DFT results

- monoclinic Al2Si2O7 in C2/c: r²SCAN+U bulk modulus 146 GPa